Formula & Case & Method & Lattice thermal conductivity along c at 300 K by the Boltzmann equation in PBEsol [W/(m K)] \\
\hline
kesterite Ag₂ZnGeS₄ & temperature: 300 & PBEsol & 0.89 \\
olivine-type Ca₂SiSe₄ & temperature: 300 & PBEsol & 2.33 \\